Simulation summary

Compound & Space group & Theory & Result \\
\hline
NbPtS$_{4}$ & P2/m, no. 10 & PBEsol+DMFT & Sommerfeld constant 11.874 mJ/(mol K²) \\
CoMnSe$_{2}$ & P$\bar{4}$m2, no. 115 & r2SCAN+rVV10 & lattice vibrational entropy at 50 K 22.0 J/(mol K); lattice vibrational entropy at 100 K 56.8 J/(mol K); lattice vibrational entropy at 200 K 112.0 J/(mol K); lattice vibrational entropy at 298 K 148.8 J/(mol K); lattice vibrational entropy at 600 K 216.4 J/(mol K); lattice vibrational entropy at 1000 K 266.8 J/(mol K) \\
CdCoRhTa & I$\bar{4}$m2, no. 119 & PBEsol+DMFT & Sommerfeld constant 4.684 mJ/(mol K²) \\
Ge$_{2}$NiPr & Cmcm, no. 63 & PBEsol+DMFT & Sommerfeld constant 4.512 mJ/(mol K²) \\